{"compound": "Ti2AlC MAX phase", "space_group": "#194", "system": "+2% biaxial strain in the (0001) plane", "method": "r2SCAN", "calculated band gap [eV]": 0.0, "measured": "unstrained Ti2AlC (MAX phase, P63/mmc): band gap 0 eV (a metal, no gap)"}
{"compound": "ordered Sc0.5In0.5N", "space_group": "#115", "method": "GW (G₀W₀@PBEsol)", "calculated smallest direct gap [eV]": 2.778}
{"compound": "ordered AlP0.5As0.5", "space_group": "#115", "system": "-1% biaxial strain in the (001) plane", "method": "PET-MAD-S 1.6 (machine-learned potential)", "energy relative to the unstrained cell [meV/atom]": 1.585, "mean in-plane stress, positive in tension [GPa]": -1.183}
{"compound": "BiGa4AsTe4", "space_group": "P3m1", "method": "r2SCAN+D4", "density [g/cm³]": 5.76, "energy above competing phases [meV/atom]": 70}
{"compound": "KY(CO3)2 (potassium yttrium carbonate)", "space_group": "#15", "method": "r2SCAN", "formation energy [eV per atom]": -2.2}
{"compound": "Ge2SiN4", "space_group": "#6", "system": "+2% uniaxial strain along [010]", "method": "HSE06@PBE", "calculated band gap [eV]": 4.5}
{"compound": "Ti2CN", "space_group": "#160", "method": "PBEsol", "resistivity times mean free path, ρλ (in the basal plane) [10⁻¹⁶ Ω m²]": 12.44, "resistivity times mean free path, ρλ (along c) [10⁻¹⁶ Ω m²]": 12.54}
{"compound": "BeZnS2", "space_group": "#156", "system": "+3% biaxial strain in the (0001) plane", "method": "PBEsol", "strain normal to the (0001) plane [%]": -1.379}
{"compound": "AlSb3O3F6", "space_group": "R-3", "method": "r2SCAN", "volume [Å³ per atom]": 15}
{"compound": "NaMgPO4 (sodium magnesium phosphate)", "space_group": "#14", "method": "r2SCAN", "density [g/cm³]": 2.74, "cohesive energy [eV/atom]": 5.15}
{"compound": "KLuTe2", "space_group": "#166", "method": "r2SCAN+rVV10", "density [g/cm³]": 5.77, "energy above competing phases [meV/atom]": -154, "cohesive energy [eV/atom]": 4.20}
{"compound": "PtRhSBr5", "space_group": "#2", "system": "gap: HSE06, wavelength: 589, thickness: 500", "method": "an independent-particle absorption spectrum (r2SCAN+rVV10, shifted to HSE06's gap)", "calculated height of the onset of absorption above the band gap [eV]": 0.17, "spread of the onset of absorption between polarisations [eV]": 0.15, "absorption coefficient at 589 nm [per μm]": 2.63, "limiting solar efficiency of a film 500 nm thick [%]": 21.1, "refractive index at 589 nm": 3.42, "birefringence at 589 nm": 0.532}
{"compound": "Sr3La2I12", "space_group": "#175", "method": "HSE06", "calculated least direct gap [eV]": 3.55}
{"compound": "K2BaO2", "space_group": "#115", "method": "HSE06", "calculated band gap [eV]": 3.4}
{"compound": "KCaBr2Cl", "space_group": "#63", "method": "r2SCAN+rVV10", "magnetic moment [μB per atom]": 0.0}
{"compound": "Sc2HfNi2Ge3", "space_group": "Cmcm", "method": "r2SCAN", "formation energy [eV per atom]": -0.8}